First-principles data

Within r2SCAN, interstitial nickel in PtSi64 (R-3m) is found to have a binding energy of a single interstitial Ni atom of -0.27 eV, a relaxation volume Ω_rel of an interstitial nickel atom of 5.0 Å3 and a M_tot(host cell + one Ni atom) − M_tot(host cell) of 0.00 μ_B.
copper magnesium tin selenide (Cu2MgSnSe4) (I-4) was studied in HSE06 + spin-orbit coupling, where its undoped electrical conductivity over relaxation time at 600 K equals 0.00052 ×10¹⁸ per Ω m s and its undoped electrical conductivity over relaxation time at 900 K equals 0.020 ×10¹⁸ per Ω m s.
NdPO4 (P21/c) was studied in a fit to the RPA's screening (on r²SCAN's bands), where its range-separation parameter μ equals 1.43 Å⁻¹.
Within r2SCAN, YbCN3H3 (P63/m) is found to have a principal component of the electric field gradient at the hydrogen site of 3.70 ×10²¹ V/m², an asymmetry parameter of the electric field gradient at H of 0.12, a H NQCC (absolute value) of 0.256 MHz and a highest nuclear quadrupole resonance frequency of hydrogen of 0.200 MHz.
A (301) slab of Pr2InGe2 (P4/mbm) was studied in r2SCAN, where its WF equals 3.5 eV.
GaHfSbO6 (P42nm) was studied in r²SCAN shifted to the HSE06 gap, where its static refractive index n(0) equals 1.96, its ε∞ equals 3.85, its n(589 nm) equals 1.99, its Δn(λ → ∞) equals 0.098, its birefringence at 589 nm equals 0.101 and its Vd equals 43.
A barium monovacancy in Ba2OSe (Pmn21) (Wyck. 2a, frac. coords. 0 0.07 0) was studied in r²SCAN+rVV10 with HSE06 band edges, where its transition level ε(+2/0) measured from the VBM equals 0.34 eV, its transition level ε(+2/0) measured down from the CBM equals 2.56 eV, its transition level ε(-1/-2) measured from the VBM equals 0.98 eV and its transition level ε(-1/-2) measured down from the CBM equals 1.92 eV.
LaB2O4F (Pbca) was studied in r2SCAN, where its maximum phonon wavenumber equals 1583 cm⁻¹, its first moment of the normalized phonon density of states equals 537 cm⁻¹, its Debye temperature from the first moment of the phonon density of states equals 1030 K, its largest phonon band gap equals 101 cm⁻¹, its zero-point energy equals 99.9 meV per atom and its specific isochoric heat capacity cv at T = 298 K equals 0.519 J g⁻¹ K⁻¹.
Within PBEsol + spin-orbit coupling, LaIr3B2 (P6/mmm) is found to have a resistivity temperature coefficient α at 300 K of 0.36 % per K, a volume resistivity at 77 K of 9.4 μΩ·cm, a resistivity of a 8 nm nanowire along the most favorable of the three axes at 300 K of 34 μΩ·cm, a current-weighted electron mean free path at 300 K of 4.0 nm, a τ_Drude (300 K) of 6.5 fs and a carrier thermal conductivity at 300 K according to the Wiedemann–Franz law of 15 W/m·K.
Within r2SCAN, molybdenum diphosphide (MoP2) (Cmc21) is found to have an rms vibrational amplitude of molybdenum along a single axis at T = 0 K of 0.029 Å and an rms vibrational amplitude of phosphorus along a single axis at T = 0 K of 0.043 Å.
ZrIrCuAl (F-43m) was studied in MS1 (remark: doubtful: it includes the strain energy of another functional's geometry), where its formation energy per atom equals -0.7 eV per atom.
Within r²SCAN with HSE06 band edges, the Nb2Se3/Si(001) interface (remark: this method failed its lab check) is found to have an n-type barrier height of 0.46 eV and a p-type barrier height of 0.66 eV.
Within r2SCAN, Ta4MnSi (P4/mcc) is found to have a net magnetic moment μ of 0.0 Bohr magnetons per atom.
Cc Ga2Se3(010) on I-42d CuInS2(110) was studied in r²SCAN+rVV10 with HSE06 band edges, where its valence band offset of Ga2Se3 with respect to CuInS2 equals -0.437 eV and its conduction band offset of Ga2Se3 with respect to CuInS2 equals 0.431 eV.
A nitrogen monovacancy in Sr2NbN3 (C2/c) (Wyck. 8f, x/a = 0.17, y/b = 0.34, z/c = 0.37) was studied in r²SCAN with HSE06 band edges (remark: further charges may be stable), where its transition level ε(+3/+2) measured from the VBM equals 0.09 eV, its transition level ε(+3/+2) measured down from the CBM equals 3.27 eV, its transition level ε(+2/+1) measured from the VBM equals 1.18 eV, its transition level ε(+2/+1) measured down from the CBM equals 2.18 eV, its transition level ε(+1/0) measured from the VBM equals 2.48 eV and its transition level ε(+1/0) measured down from the CBM equals 0.88 eV.
Within r2SCAN, lanthanum nickel carbide (LaNiC2) (Cc) is found to have an unscreened Drude ħω_p of 2.25 eV, a smallest principal Drude plasma energy ħω_p of 1.89 eV, a first (lowest) plasmon energy of 13.42 eV, an absorptance averaged over the solar spectrum in the opaque limit of 58 %, a VLT (10 nm film) of 31 % and a hyperbolic bandwidth of 0.00 eV.